Computed values

Q: What does SevenNet-l3i5+D3(BJ) (machine-learned potential) give for an ultrathin sheet of Bi1 C1 Ga1 S1 in R3m (2L)?
A: The cleaving energy is 0.37 J m-2.

Task: estimate the r2SCAN meta-GGA result for Be1 Ge1 Rh2 in Fm-3m.
Answer: resistivity ρ at 300 K 14.2 micro-ohm cm

Task: estimate the r²SCAN+rVV10 result for I2 Mg1 Sb2 in R-3m.
Answer: mass per unit volume 4.88 g/cm³, E<sub>compound</sub> − E<sub>competing</sub> phases 41 meV/atom and cohesive energy of the solid 2.76 eV atom⁻¹

Q: What does r2SCAN meta-GGA give for CaEuN2 in C2/m?
A: The cell volume per atom is 17.4 A^3/atom.

Q: What does HSE06 hybrid DFT give for wurtzite MgO?
A: The computed E<sub>g</sub> (direct) is 5.095 eV.
Experiment gives MgO (Fm-3m) a band gap of 7.83 eV.

Task: estimate the r²SCAN+rVV10 result for Br7 Rb1 in R-3m.
Answer: mass per unit volume 3.78 g/cm³ and cohesive energy of the solid 1.89 eV atom⁻¹

Q: What does GW (G₀W₀@PBEsol) give for Al1 In1 N3 Sc1 in P3m1 (uniaxially strained by +3% along [0001])?
A: The computed E<sub>g</sub> (direct) is 3.262 eV.

Q: What does DFT (PBEsol) give for B1 Ga1 P2 in P-4m2?
A: The cell volume per atom is 15.5 A^3/atom.

Q: What does r2SCAN meta-GGA give for Cs1 F4 Fe1 in P-62m?
A: The mass per unit volume is 4.18 g/cm³, the E<sub>compound</sub> − E<sub>competing</sub> phases is -11 meV/atom and the cohesive energy of the solid is 4.31 eV atom⁻¹.

Task: estimate the PET-OMAD-S (machine-learned potential) result for O4 Si1 Ti1 in F-43m.
Answer: cell volume per atom 20.6 A^3/atom

Q: What does rev-vdW-DF2 give for HfSnW2O10 in Cm (remark: doubtful: it includes the strain energy of another functional's geometry)?
A: The excess enthalpy over a mechanical mixture of Pm SnWO<sub>5</sub> and Pm HfWO<sub>5</sub> is -16.6 meV/atom.

Task: estimate the r2SCAN meta-GGA result for F4 Li2 Pb1 in I-42m.
Answer: cell volume per atom 13.7 A^3/atom